Computed values

| formula | symmetry | functional | result |
|---|---|---|---|
| Ti2Pd4Ni2B | I4/mmm, #139 | BEEF-vdW | cell volume V 250.2 Å³; number of atoms in the cell 18; volume per atom 13.90 Å³ |
| HgCd3S4 | P-43m, #215 | r2SCAN+rVV10 | unit cell volume 201.4 Å³; number of formula units Z 1; volume per atom 25.17 Å³ |
| Cu4MoO5 | I-4, #82 | r²SCAN | unit-cell volume (Z = 2) 272.0 Å³ |
| Ga2Al3 | R-3m, #166 | r²SCAN | unit cell volume (hexagonal axes) 246.1 Å³; number of formula units Z 3 |